Calculated properties

Crystal & Space group & Theory & Unit cell volume (hexagonal axes) [Å³] & Number of formula units Z \\
\hline
ferroelectric LiNbO3 & R3c & AM05 & 317.9 & 6 \\